| Formula | Symmetry | Case | Method | Result |
|---|---|---|---|---|
| SrY4Rh5 | P4/mmm, No. 123 | (110) slab, d_slab = 4.8 Å | r2SCAN | average nearest-neighbor distance ⟨dNN⟩ 2.720 Å; film thickness (nucleus to nucleus) 3.029 Å; shortest interatomic distance 2.582 Å |
| MgPb3Sn2Se6 | P3m1, No. 156 | shear strain of +3.6% between the [11-20] and [1-100] directions | r2SCAN | average nearest-neighbor distance ⟨dNN⟩ 2.941 Å; shortest Mg nearest-neighbour distance 2.764 Å |
| PbZrF6 | Cmme, No. 67 | (110) slab, d_slab = 12.5 Å | HSE06 | average nearest-neighbor distance ⟨dNN⟩ 2.094 Å; film thickness (nucleus to nucleus) 11.89 Å; shortest interatomic distance 1.951 Å |
| Cs2Ge3Te5 | C2/m, No. 12 | (010) slab, d_slab = 6.5 Å | r2SCAN | average nearest-neighbor distance ⟨dNN⟩ 2.912 Å; film thickness (nucleus to nucleus) 5.426 Å; shortest interatomic distance 2.566 Å |
| ScNiCu | Cmcm | (100) surface, 5.9 Å film | r2SCAN | average nearest-neighbor distance ⟨dNN⟩ 2.478 Å; film thickness (nucleus to nucleus) 3.946 Å; shortest interatomic distance 2.428 Å |
| MgMn2Zn4O7 | R3m, No. 160 | keeping the MgCd2Zn4O7 lattice | r2SCAN | average nearest-neighbor distance ⟨dNN⟩ 2.020 Å; ⟨d⟩ from the Mn site to its 4 NNs 2.072 Å |
| HfPdZn2 | F-43m, No. 216 | (110) slab, d_slab = 8.9 Å | r2SCAN | average nearest-neighbor distance ⟨dNN⟩ 2.646 Å; film thickness (nucleus to nucleus) 7.855 Å; shortest interatomic distance 2.599 Å |
| CrCoNi2 | P4/mmm, No. 123 | keeping the CrCoPt2 lattice | r2SCAN | average nearest-neighbor distance ⟨dNN⟩ 2.683 Å; ⟨d⟩ from the Ni site to its 12 NNs 2.699 Å |